Calculated properties

As3 Ga4 P1 (P-43m, No. 215), As 3d5/2 level by HSE => binding energy from the valence band top 40.00 eV